{"formula": "Li8Mn3GeO9", "sg": "Cm", "xc": "r2SCAN+U", "remark": "the magnetic order is undecided", "net magnetic moment [μB per formula unit]": 5.00}
{"formula": "Dy3CoGaSe7", "sg": "P63", "xc": "r²SCAN", "remark": "4f moments left out", "net magnetic moment [μB per formula unit]": 0.00}